DFT results

AgOs(PO4)2 [C2/m]
functional: r²SCAN
distance to the convex hull: 26 meV atom⁻¹
cohesive energy of the solid: 5.05 eV atom⁻¹
D_calc: 5.04 g/cm³
E_form (SOC): -1.678 eV atom⁻¹